Calculated properties

r2SCAN gives tetragonal Zr2Pd3Cu (space group P4mm) an average Bader volume per Zr atom of 13.2 Å³, an average Bader volume per Pd atom of 19.6 Å³ and an average Bader volume per Cu atom of 15.2 Å³. r2SCAN predicts that tetragonal BaPd4Zn8 (space group I4/mmm) has an average Bader volume per Ba atom of 23.4 Å³, an average Bader volume per Pd atom of 18.8 Å³ and an average Bader volume per Zn atom of 14.8 Å³. r2SCAN+rVV10 predicts that Ca3BiAs (space group Pmmn) has an average Bader volume per Ca atom of 16.0 Å³, an average Bader volume per Bi atom of 59.0 Å³ and an average Bader volume per As atom of 44.5 Å³. r2SCAN predicts that tetragonal Cu2AsSe4 (space group P-42m) has an average Bader volume per Cu atom of 14.6 Å³, an average Bader volume per As atom of 18.4 Å³ and an average Bader volume per Se atom of 27.8 Å³. r2SCAN gives monoclinic Sc4ZnGa (space group P2_1/m) an average Bader volume per Sc atom of 13.9 Å³, an average Bader volume per Zn atom of 33.1 Å³ and an average Bader volume per Ga atom of 34.2 Å³. r2SCAN gives monoclinic Ca2Zn2Ga (space group C2/c) an average Bader volume per Ca atom of 15.4 Å³, an average Bader volume per Zn atom of 25.5 Å³ and an average Bader volume per Ga atom of 29.5 Å³. r2SCAN predicts that cubic Mo6Co6C (space group Fd-3m) has an average Bader volume per Mo atom of 14.3 Å³, an average Bader volume per Co atom of 11.0 Å³ and an average Bader volume per C atom of 9.5 Å³. r2SCAN predicts that Ta2RuPt (space group P4/mmm) has an average Bader volume per Ta atom of 13.5 Å³, an average Bader volume per Ru atom of 16.9 Å³ and an average Bader volume per Pt atom of 19.8 Å³. r2SCAN gives tetragonal TiTa4W5 (space group P4/mmm) an average Bader volume per Ti atom of 10.0 Å³, an average Bader volume per Ta atom of 14.7 Å³ and an average Bader volume per W atom of 19.5 Å³. r2SCAN gives rhombohedral Fr2NaAlF6 (space group R-3m) an average Bader volume per Fr atom of 35.6 Å³, an average Bader volume per Na atom of 8.4 Å³, an average Bader volume per Al atom of 3.1 Å³ and an average Bader volume per F atom of 14.8 Å³. r2SCAN gives trigonal Nb3MnGa2C2 (space group P3m1) an average Bader volume per Nb atom of 13.6 Å³, an average Bader volume per Mn atom of 10.6 Å³, an average Bader volume per Ga atom of 18.8 Å³ and an average Bader volume per C atom of 11.0 Å³. r2SCAN+rVV10 predicts that ScPTe (space group Pmmn) has an average Bader volume per Sc atom of 10.9 Å³, an average Bader volume per P atom of 19.4 Å³ and an average Bader volume per Te atom of 37.3 Å³. r2SCAN predicts that orthorhombic Pd3Au4In (space group Immm) has an average Bader volume per Pd atom of 16.1 Å³, an average Bader volume per Au atom of 17.8 Å³ and an average Bader volume per In atom of 14.6 Å³. r2SCAN gives orthorhombic V3NiIr2Ga2Al (space group Amm2) an average Bader volume per V atom of 10.1 Å³, an average Bader volume per Ni atom of 16.1 Å³, an average Bader volume per Ir atom of 21.3 Å³, an average Bader volume per Ga atom of 13.4 Å³ and an average Bader volume per Al atom of 6.7 Å³. r2SCAN+U gives triclinic Li2Cu5Si4O14 (space group P-1) an average Bader volume per Li atom of 3.2 Å³, an average Bader volume per Cu atom of 10.7 Å³, an average Bader volume per Si atom of 2.8 Å³ and an average Bader volume per O atom of 14.2 Å³. r2SCAN gives rhombohedral Mg2Ir3P (space group R-3m) an average Bader volume per Mg atom of 5.6 Å³, an average Bader volume per Ir atom of 22.2 Å³ and an average Bader volume per P atom of 13.4 Å³. r2SCAN gives NiSnP (space group P21/c) an average Bader volume per Ni atom of 12.4 Å³, an average Bader volume per Sn atom of 19.7 Å³ and an average Bader volume per P atom of 18.2 Å³. r2SCAN gives orthorhombic TaNbNi (space group Ima2) an average Bader volume per Ta atom of 16.8 Å³, an average Bader volume per Nb atom of 15.5 Å³ and an average Bader volume per Ni atom of 14.3 Å³. r2SCAN+U+rVV10 gives cubic Cs2PbMnCl6 (space group Fm-3m) an average Bader volume per Cs atom of 39.0 Å³, an average Bader volume per Pb atom of 22.7 Å³, an average Bader volume per Mn atom of 11.0 Å³ and an average Bader volume per Cl atom of 32.2 Å³. r2SCAN predicts that tetragonal Ti5TaPt2 (space group P-4m2) has an average Bader volume per Ti atom of 11.5 Å³, an average Bader volume per Ta atom of 18.1 Å³ and an average Bader volume per Pt atom of 26.7 Å³. r2SCAN+rVV10 gives monoclinic NaMgPSO3·9H2O (space group P2_1) an average Bader volume per Na atom of 8.8 Å³, an average Bader volume per Mg atom of 4.6 Å³, an average Bader volume per H atom of 1.8 Å³, an average Bader volume per P atom of 4.3 Å³, an average Bader volume per O atom of 17.9 Å³ and an average Bader volume per S atom of 32.2 Å³. r2SCAN+rVV10 predicts that orthorhombic La4AlSbN (space group Cmcm) has an average Bader volume per La atom of 25.5 Å³, an average Bader volume per Al atom of 42.2 Å³, an average Bader volume per Sb atom of 45.1 Å³ and an average Bader volume per N atom of 14.9 Å³. r2SCAN predicts that monoclinic YZn11Al (space group C2/m) has an average Bader volume per Y atom of 16.2 Å³, an average Bader volume per Zn atom of 15.6 Å³ and an average Bader volume per Al atom of 11.2 Å³. r2SCAN predicts that orthorhombic Hf5ZrCo6 (space group Immm) has an average Bader volume per Hf atom of 14.2 Å³, an average Bader volume per Zr atom of 14.0 Å³ and an average Bader volume per Co atom of 17.9 Å³. r2SCAN+rVV10 predicts that monoclinic NaCeBr4 (space group C2/m) has an average Bader volume per Na atom of 9.7 Å³, an average Bader volume per Ce atom of 21.0 Å³ and an average Bader volume per Br atom of 41.9 Å³. r2SCAN gives pyrite ferrous disulfide (space group Pa-3) an average Bader volume per Fe atom of 9.2 Å³ and an average Bader volume per S atom of 15.1 Å³. r2SCAN gives trigonal ordered Ba0.5Ca0.5AuP (space group P-3m1) an average Bader volume per Ba atom of 25.7 Å³, an average Bader volume per Ca atom of 13.3 Å³, an average Bader volume per Au atom of 25.8 Å³ and an average Bader volume per P atom of 24.1 Å³. r2SCAN predicts that rhombohedral CuAu12Zn7 (space group R-3) has an average Bader volume per Cu atom of 12.8 Å³, an average Bader volume per Au atom of 19.6 Å³ and an average Bader volume per Zn atom of 12.4 Å³. r2SCAN gives orthorhombic ordered Mg2.5Zn0.5Au (space group Pbam) an average Bader volume per Mg atom of 6.6 Å³, an average Bader volume per Au atom of 40.0 Å³ and an average Bader volume per Zn atom of 32.9 Å³. r2SCAN gives cubic AuAs2 (space group Pa-3) an average Bader volume per Au atom of 21.0 Å³ and an average Bader volume per As atom of 20.1 Å³. r2SCAN predicts that tetragonal Ba5Zn4Ga (space group P4/mmm) has an average Bader volume per Ba atom of 31.0 Å³, an average Bader volume per Zn atom of 36.3 Å³ and an average Bader volume per Ga atom of 38.2 Å³. r2SCAN gives Pd3Se (space group Immm) an average Bader volume per Pd atom of 15.7 Å³ and an average Bader volume per Se atom of 15.8 Å³.